{"formula": "Ba4GeP", "sg": "P4/mmm", "xc": "r2SCAN meta-GGA", "heat capacity at constant volume (50 K) [J/(mol K)]": 92.4, "heat capacity at constant volume (100 K) [J/(mol K)]": 129.0, "heat capacity at constant volume (200 K) [J/(mol K)]": 144.0, "heat capacity at constant volume (298 K) [J/(mol K)]": 147.0, "heat capacity at constant volume (600 K) [J/(mol K)]": 148.8, "heat capacity at constant volume (1000 K) [J/(mol K)]": 149.4}
{"formula": "Co5Ni6Al", "sg": "Immm", "xc": "PBEsol+DMFT", "electronic specific heat coefficient [mJ/(mol K²)]": 205.2}